r²SCAN gives Li₃MgO₅Ta in Cm, monoclinic a unit-cell volume of 186.8 Å³, a number of formula units Z of 2 and a volume per atom of 9.340 Å³.